Calculated properties

| compound | space group | system | functional | remark | formation energy from the elements [eV per atom] | experimental value |
|---|---|---|---|---|---|---|
| HoRb2TbTe4 | #10 | - | r2SCAN+rVV10 | - | -1.65 | - |
| FeN | #216 | - | r²SCAN | - | -0.16 | - |
| AtI | #63 | - | r2SCAN+rVV10 | - | -0.06 | - |
| AcCaCl6Rb | #163 | - | r2SCAN+rVV10 | - | -2.69 | - |
| Ga9La11Pd4 | #65 | - | r²SCAN | - | -0.73 | - |
| HK2SbSn | #11 | - | r2SCAN+rVV10 | - | -0.42 | - |
| Au5MgSr | #119 | - | r²SCAN | - | -0.58 | - |
| BaNiCu | P-6m2 | - | LDA | - | 0.11 | - |
| CaAuSn | Imm2 | - | r²SCAN | - | -0.80 | - |
| BaO7Re2 | #15 | - | r²SCAN | - | -2.10 | - |
| O3Pb2 | #14 | - | rev-vdW-DF2 | - | -1.07 | formation enthalpy = -491.7 kJ/mol (298 K) |
| In6YZn | #123 | - | r²SCAN | - | -0.18 | - |
| Cu2RuTa | #139 | - | PET-MAD-S 1.6 (machine-learned potential) | - | -0.08 | - |
| Nb2Pd | #69 | - | r²SCAN | - | -0.24 | - |
| Na3La2US6 | C2/m | - | r²SCAN | - | -2.00 | - |
| fluoro-tremolite Ca2F2Mg5O22Si8 | - | - | r²SCAN | - | -3.20 | - |
| Cl3Li13N10P4 | #225 | - | r²SCAN | - | -1.15 | - |
| Ca2NO3P | #62 | - | r²SCAN | - | -2.65 | - |
| AuCa2Pd | #225 | - | r²SCAN | - | -0.75 | - |
| CoNbRuTi | #216 | - | LDA | not the ground state; doubtful: it includes the strain energy of another functional's geometry | -0.30 | - |
| La2RhAs2 | P63/mmc | - | rev-vdW-DF2 | doubtful: it includes the strain energy of another functional's geometry | -1.25 | - |
| PtNb2S4Se2 | C2/m | - | HSE06+D3(BJ) | - | -0.98 | - |
| CuRuAl2 | P4/mmm | 2 + 2 superlattice | PBEsol | - | -0.47 | - |
| VxZr1−xN (x = 0.75) | #225 | randomly mixed alloy | r²SCAN | - | -1.37 | - |